TiMg₂GeO₆ in #146 by r2SCAN meta-GGA -> unit-cell volume (hexagonal axes, 30 atoms) 299.0 Å³
L12 SnNi3 in Pm-3m by HSE06 hybrid DFT -> unit-cell volume (4 atoms) 50.02 Å³
Ru4Pt4Sb in I41/amd by r2SCAN meta-GGA -> unit-cell volume (Z = 4) 571.3 Å³
huntite-type neodymium ferroborate by r²SCAN+U -> unit-cell volume (hexagonal axes) 612.0 Å³, number of formula units Z 3
Al₂GaPAs₂ in #156 by TPSS -> unit-cell volume (6 atoms) 134.1 Å³
sodium alanate (NaAlH₄) in #63 by r2SCAN meta-GGA -> unit-cell volume 314.3 Å³, number of atoms in the cell 24
Ca-Sn compound CaSn₂ in #63 by r²SCAN+rVV10 -> unit-cell volume 325.8 Å³, number of atoms in the cell 12
ordered Al₀.₅Ga₁.₅O₃ in #8 by SevenNet-0 (machine-learned potential) -> unit-cell volume (20 atoms) 213.4 Å³
indium gallium aluminum antimonide (InGa₂Al₂Sb₅) in #119 by PBEsol0 -> unit-cell volume 587.3 Å³, number of atoms in the cell 20
thorium palladium platinum germanide (ThPdPtGe₂) in #129 by GGA-PBE -> unit-cell volume (Z = 2) 193.3 Å³
YAlGe in P21/m by r2SCAN meta-GGA -> unit-cell volume (Z = 2) 121.6 Å³
MgHgZn2TeSe3 in Cc by PET-OMAD-S+D3(BJ) (machine-learned potential) -> unit-cell volume 808.7 Å³, number of formula units Z 4